First-principles data

Q: What does r2SCAN+rVV10 give for InAlSe₃ (Cmc2₁)?
A: The unit cell volume (20 atoms) is 513.8 Å³.

Task: estimate the r2SCAN+D3(BJ) result for AgH₄C₂N₃Te₂ (P2₁/c).
Answer: cell volume V 751.1 Å³, number of formula units Z 4 and volume per atom 15.65 Å³

Task: estimate the PET-OMat-S (machine-learned potential) result for hafnium zirconate (P4̄m2).
Answer: unit-cell volume (6 atoms) 68.40 Å³

Q: What does r2SCAN+rVV10 give for Ba2Sn2Bi (Cmmm)?
A: The volume of the conventional unit cell (Z = 2) is 361.8 Å³.

Task: estimate the HSE06 result for Ti₂TaAl₃ (Cmmm).
Answer: unit-cell volume (Z = 2) 193.6 Å³ and volume per atom 16.14 Å³

Q: What does GGA-PBE give for Pb₃ZnS₂Se₂ (I4/mmm)?
A: The cell volume (16 atoms) is 420.8 Å³.

Task: estimate the rVV10 result for tin ditelluride (P3̄m1).
Answer: volume of the conventional unit cell 98.50 Å³, number of formula units Z 1 and volume per atom 32.83 Å³

Task: estimate the PET-OMAD-S (machine-learned potential) result for Ga₂Ta₃ (P4/mbm).
Answer: unit cell volume 162.0 Å³ and number of formula units Z 2

Task: estimate the CHGNet 0.3.0 (machine-learned potential) result for Al₂NP (R3m) (remark: doubtful: it relaxed to a cell whose proportions differ from the given one's by over 8%).
Answer: unit cell volume (hexagonal axes, Z = 3) 180.5 Å³

Task: estimate the r²SCAN result for LiTiPtIn (F4̄3m).
Answer: unit cell volume 253.6 Å³ and number of atoms in the cell 16

Task: estimate the vdW-DF3-opt2 result for WZrGe₂ (P6̄m2).
Answer: unit cell volume (4 atoms) 69.41 Å³

Q: What does r2SCAN+rVV10 give for TiCoZnSb₂ (Pm)?
A: The cell volume V is 1604 Å³ and the number of atoms in the cell is 80.

Task: estimate the r²SCAN result for nickel digermanide (Fm3̄m).
Answer: unit-cell volume 183.3 Å³, number of formula units Z 4 and volume per atom 15.27 Å³

Task: estimate the r²SCAN result for Y₂Ni₄GeP₃ (P4mm).
Answer: volume of the unit cell 143.9 Å³ and number of formula units Z 1

Q: What does r2SCANh give for strontium diiodide (Fm3̄m)?
A: The cell volume V is 518.6 Å³, the number of atoms in the cell is 12 and the volume per atom is 43.22 Å³.

Task: estimate the PET-MAD-S 1.6 (machine-learned potential) result for Mg₂Zr₂Au₂AgZn (P4̄m2).
Answer: unit cell volume (8 atoms) 147.9 Å³

Task: estimate the TM result for Pb2Cd3SnS6 (P3m1).
Answer: cell volume V (12 atoms) 270.7 Å³

Task: estimate the r²SCAN result for SrLa₄Ti₄O₁₅ (P3̄c1).
Answer: unit-cell volume (Z = 2) 587.0 Å³

Task: estimate the LDA result for RbKH4N2 (Pm).
Answer: unit-cell volume (8 atoms) 101.3 Å³ and volume per atom 12.66 Å³

Q: What does HSE06 give for FeVSbO6 (P42nm)?
A: The volume of the unit cell (18 atoms) is 189.4 Å³.

Q: What does GGA-PBEsol give for YLuO₃ (Pnma)?
A: The unit cell volume is 265.5 Å³ and the number of atoms in the cell is 20.

Q: What does GGA-PBE give for Li2CoCl4 (Cmmm)?
A: The unit cell volume is 272.4 Å³ and the number of atoms in the cell is 14.

Q: What does PET-MAD-S 1.6+D3(BJ) (machine-learned potential) give for half-Heusler TiPtGe (F-43m)?
A: The cell volume V (Z = 4) is 207.4 Å³.

Q: What does r²SCAN give for Cu₂CdAl₃PS₅ (P4̄)?
A: The unit cell volume is 947.0 Å³, the number of formula units Z is 4 and the volume per atom is 19.73 Å³.

Task: estimate the GGA-PBEsol result for In₂Al₂P₃As (Fmm2).
Answer: unit cell volume 747.2 Å³, number of formula units Z 4 and volume per atom 23.35 Å³

Q: What does GGA-PBEsol give for Pt₄PdCu₄ (I4/mmm)?
A: The cell volume (18 atoms) is 243.1 Å³.

Task: estimate the GGA-PBEsol result for ScSi₂NbO₈ (I4̄m2).
Answer: unit cell volume 249.0 Å³ and number of formula units Z 2

Task: estimate the r²SCAN result for Pt2SnSb (P-6m2).
Answer: conventional cell volume 82.16 Å³ and number of formula units Z 1

Task: estimate the PET-OMat-S (machine-learned potential) result for Ga5NP4 (Imm2).
Answer: unit-cell volume 375.4 Å³, number of formula units Z 2 and volume per atom 18.77 Å³

Q: What does r²SCAN give for Cu2AsPO7 (Cm)?
A: The unit cell volume is 255.2 Å³ and the number of atoms in the cell is 22.

Task: estimate the GGA-PBEsol result for Zr₄Ir₃Co (Pm).
Answer: cell volume (Z = 1) 139.4 Å³ and volume per atom 17.42 Å³

Q: What does optB88-vdW give for Ru2Cu (R32)?
A: The volume of the conventional unit cell (hexagonal axes) is 239.6 Å³ and the number of formula units Z is 6.